Simulation summary

MgPt5P (P4/mmm) was studied in r2SCAN, quasi-harmonic to first order, at constant pressure, with the electrons' part, if any, where its heat capacity at constant pressure at 300 K (r2SCAN) equals 169.4 J/(mol K).
the lanthanum vanadium platinum silicide La₂VPt₃Si₄ (P4̄m2) was studied in r2SCAN, where its ΔE_hull equals 16 meV/atom, its crystal binding energy relative to isolated atoms equals 5.90 eV atom⁻¹, its N(E_F) equals 0.22 per eV per atom, its γ_band equals 5.2 mJ/(mol K²), its ρ equals 9.25 g/cm3 and its ΔE_f with SOC equals -1.075 eV atom⁻¹.
Within r2SCAN, the Sr-Au-Ga compound Sr₂AuGa₂ (C2/m) is found to have a ΔE_hull of 82 meV/atom, a crystal binding energy relative to isolated atoms of 3.15 eV atom⁻¹, a N(E_F) of 0.53 per eV per atom, a γ_band of 6.25 mJ/(mol K²), a ρ of 6.15 g/cm3 and a ΔE_f with SOC of -0.615 eV atom⁻¹.
MoGe₂C₃ (P3m1) was studied in PBEsol+DMFT, where its γ equals 3.174 mJ/(mol K²).
Ni₇SbAs₂ (P6₃cm) (element: Sb) was studied in a learned potential, harmonic, on a structure that the potential relaxed and DFT didn't, where its first phononic band gap edge ratio from a machine-learned interatomic potential (upper/lower, 1 when there is no gap) equals 1.04, its zero-point vibrational energy (ZPVE) from a machine-learning interatomic potential equals 31.6 meV/atom, its vibrational contribution to the entropy at T = 298 K (ML potential) equals 339 J/(mol K), its average vibrational frequency of Sb from a machine-learning potential equals 153 cm-1 and its one-dimensional root-mean-square displacement of antimony at 298 K (MLIP) equals 0.0938 angstrom.
Within r2SCAN, the W-Ni-Ir compound WNi₂Ir₂ (C2/m) is found to have a ΔE_hull of 105 meV/atom, a crystal binding energy relative to isolated atoms of 6.44 eV atom⁻¹, a N(E_F) of 1.10 per eV per atom, a γ_band of 12.90 mJ/(mol K²), a ρ of 17.4 g/cm3 and a ΔE_f with SOC of -0.138 eV atom⁻¹.
Cu2PdTe4 (Imma) was studied in r2SCAN, where its ΔE_hull equals 68 meV/atom, its crystal binding energy relative to isolated atoms equals 3.12 eV atom⁻¹, its N(E_F) equals 0.58 per eV per atom, its γ_band equals 9.66 mJ/(mol K²), its ρ equals 7.24 g/cm3 and its ΔE_f with SOC equals -0.128 eV atom⁻¹.
the Y-V-Fe compound YVFe₄ (F4̄3m) was studied in r2SCAN, where its ΔE_hull equals 115 meV/atom, its crystal binding energy relative to isolated atoms equals 4.54 eV atom⁻¹, its N(E_F) equals 0.71 per eV per atom, its γ_band equals 10.08 mJ/(mol K²) and its ρ equals 6.78 g/cm3.
Within r2SCAN, Zr₄SiN₂ (Cmcm) is found to have a vibrational entropy S_vib at T = 50 K of 7.7 J/(mol K), a vibrational entropy S_vib at T = 100 K of 37.8 J/(mol K), a vibrational entropy S_vib at T = 200 K of 105.0 J/(mol K), a vibrational entropy S_vib at T = 298 K of 159.6 J/(mol K), a vibrational entropy S_vib at T = 600 K of 270.9 J/(mol K) and a vibrational entropy S_vib at T = 1000 K of 357.7 J/(mol K).
Within r2SCAN, the Sc-Ru-In compound Sc₂Ru₃In (Cmmm) is found to have a ΔE_hull of 38 meV/atom, a crystal binding energy relative to isolated atoms of 5.31 eV atom⁻¹, a N(E_F) of 0.89 per eV per atom, a γ_band of 12.66 mJ/(mol K²) and a ρ of 8.62 g/cm3.
Within r2SCAN, quasi-harmonic to first order, at constant pressure, with the electrons' part, if any, the copper indium tin selenide CuInSnSe₄ (I4̄) is found to have a heat capacity at constant pressure at 300 K (r2SCAN) of 168.7 J/(mol K).
the lanthanum nickel germanide La₃Ni₇Ge₄ (C2/m) was studied in r2SCAN, where its ΔE_hull equals 88 meV/atom, its crystal binding energy relative to isolated atoms equals 4.78 eV atom⁻¹, its N(E_F) equals 0.57 per eV per atom, its γ_band equals 18.9 mJ/(mol K²) and its ρ equals 7.90 g/cm3.